GaTlO₂ in P2₁2₁2₁; r2SCAN+rVV10; unit-cell volume: 249.4 Å³; number of atoms in the cell: 16
ZnSnO2 in P4mm; SevenNet-0+D3(BJ) (machine-learned potential); unit-cell volume (4 atoms): 60.58 Å³; volume per atom: 15.14 Å³
AlB3N4 in P-6m2; PBE+D3; unit-cell volume: 88.74 Å³; number of formula units Z: 1; volume per atom: 11.09 Å³
MoWSeTe₃ in P3m1; LDA; unit-cell volume (6 atoms): 137.2 Å³
Hf2Ru in P4/mmm; r2SCAN; unit-cell volume (Z = 2): 111.4 Å³; volume per atom: 18.57 Å³
AlPtTi in P6₃/mmc; r2SCAN; unit-cell volume (Z = 2): 91.51 Å³
LiNa₃Cs₂P₂ in Pm; SG4; unit-cell volume (8 atoms): 236.6 Å³
In₃BiPbTl₂S₈ in C2/m; r2SCAN; unit-cell volume (Z = 2): 756.6 Å³
Sn₅AlLuCa₂Sr₃O₁₈ in P2₁/m; HSE06; unit-cell volume (60 atoms): 733.8 Å³
In₂AsSb in P4̄m2; PBE; unit-cell volume: 130.7 Å³; number of formula units Z: 1; volume per atom: 32.67 Å³
RaSiCl6 in R-3; PBEsol; unit-cell volume (hexagonal axes, Z = 3): 576.1 Å³; volume per atom: 24.00 Å³
Sb₄Se₄Br₃Cl in Cm; r2SCAN+D3(BJ); unit-cell volume: 708.5 Å³; number of formula units Z: 2; volume per atom: 29.52 Å³
NiPt₂CoFe₂ in P4mm; EAM (force field); unit-cell volume (6 atoms): 73.10 Å³
CdSiN₂ in R3m; PBE+D3(BJ); unit-cell volume (hexagonal axes, Z = 3): 146.3 Å³
GaLaB₂O₆ in R3̄; r2SCAN; unit-cell volume (hexagonal axes, 30 atoms): 330.0 Å³
CuBr₂ in C2/m; HSE06+D3; unit-cell volume (Z = 2): 146.8 Å³
TlCd2NpO6 in R3; r2SCAN; unit-cell volume (hexagonal axes, Z = 3): 467.4 Å³
V₃Sb₂ in R3̄m; MACE-MPA-0 (machine-learned potential); unit-cell volume (hexagonal axes, Z = 6): 536.1 Å³
Ag₂CaGeS₄ in I4̄2m; HSE06; unit-cell volume (16 atoms): 350.8 Å³; volume per atom: 21.92 Å³
Ga2Al3P5 in R3m; SG4; unit-cell volume (hexagonal axes): 604.8 Å³; number of formula units Z: 3
Na₁₀AsPO₈Te₂ in P4̄m2; PBEsol; unit-cell volume: 428.6 Å³; number of atoms in the cell: 22
La3TaO7 in Pnma; HSE06; unit-cell volume: 666.2 Å³; number of atoms in the cell: 44
HgCd₅Te₆ in C2; HSE06; unit-cell volume: 848.2 Å³; number of atoms in the cell: 24
TaNbGe₂Sb₂ in P4mm; PBEsol; unit-cell volume (6 atoms): 111.9 Å³; volume per atom: 18.65 Å³
Al₅Mg₃ScC₆ in P31m; r2SCANh; unit-cell volume (15 atoms): 178.2 Å³
HfSnSe2Te2 in Cm; HSE06+D3(BJ); unit-cell volume (Z = 2): 327.4 Å³
In₂CaSe₄ in Fddd; HSE06+D3; unit-cell volume: 5891 Å³; number of formula units Z: 32
ZnCoLa in P6̄2m; r2SCAN; unit-cell volume: 171.4 Å³; number of formula units Z: 3; volume per atom: 19.05 Å³
ZnLiPO₄ in I4̄; PBEsol; unit-cell volume: 166.0 Å³; number of formula units Z: 2
6H-SiC in P63mc; SevenNet-0+D3(BJ) (machine-learned potential); unit-cell volume (12 atoms): 123.2 Å³; volume per atom: 10.27 Å³
H₃PO₄ in P2₁/c; PBE0; unit-cell volume: 353.6 Å³; number of formula units Z: 4
PdSc₂Mg₂ in I4/mmm; r2SCAN; unit-cell volume: 212.1 Å³; number of formula units Z: 2